With DFT-r2SCAN, we obtain for CoSn4 (010) (space group #68) (5.7 Å film) (remark: doubtful: this method may have relaxed the cell to another structure than the given one) a work function Φ of 4.25 eV. With DFT-r2SCAN, we obtain for B4Ir5Rh (001) (space group #12) (top layer Ir, then B) a work function Φ of 5.15 eV. Calculations on In3Mg5 (111) (space group #69) (top layer Mg, then In, Mg and In) with DFT-r2SCAN yield a work function Φ of 3.61 eV. Calculations on Ca3Mg8Sr (10-11) (space group #160) (top layer Mg, then Sr) with DFT-r2SCAN yield a work function Φ of 3.15 eV. With DFT-r2SCAN, we obtain for Ag4ScTi (110) (space group #123) (9.7 Å film) a work function Φ of 4.12 eV. Calculations on the (10-12) surface of YZnGa (space group P63/mmc) (ending in ZnGa over 2 Y) with DFT-r2SCAN yield a work function Φ of 3.47 eV. With DFT-r2SCAN, we obtain for the (001) surface of Y5MgCu4 (space group P4/mmm) (ending in Y over Cu) a work function Φ of 3.26 eV. Calculations on the (11-1) surface of Ca2Fe7O11 (space group C2/m) (ending in CaFeO2 over O) with DFT-r2SCAN yield a work function Φ of 2.47 eV. With DFT-r2SCAN, we obtain for the (101) surface of ZrMoN2 (space group Pnma) (ending in Zr over N) a work function Φ of 3.51 eV. Calculations on RuScSi (10-10) (space group #189) (5.9 Å film) with HISS+SOC yield a work function Φ of 4.02 eV. Calculations on Hf2Sb3 (001) (space group #129) with r²SCAN+rVV10 yield a work function Φ of 4.87 eV. With DFT-r2SCAN, we obtain for GaO4Sr2 (001) (space group #139) a work function Φ of 4.35 eV.